Calculations on trigonal CaScCu<sub>2</sub>Pb<sub>2</sub> (P-3m1) (under biaxial strain of +1% in the (0001) plane) with DFT (LDA) yield a density of states within about 0.2 eV of the Fermi level of 0.460 states/eV per atom and a mean in-plane stress, positive in tension of 1.496 GPa.
With v2-sregTM, we obtain for Ba3SrNi2Sb2O12 (P-4m2) a calculated band gap of 0.0 eV.